First-principles data

| Crystal | Symmetry | Method | Remark | Result | experimental value |
|---|---|---|---|---|---|
| Nb7Zr | R-3m, No. 166 | the RPA on formation and cohesion (on r2SCAN's orbitals) | from hcp Zr | RPA formation energy 0.04 eV/atom | - |
| MgO | Fm-3m | the RPA on formation and cohesion (on r2SCAN's orbitals) | - | RPA formation energy -3.07 eV/atom; RPA cohesive energy 4.98 eV/atom | formation enthalpy = -601.7 kJ/mol (NaCl type, 298 K), cohesive energy = 1000 kJ/mol, or 5.182 eV per atom (not a direct heat of vaporisation) |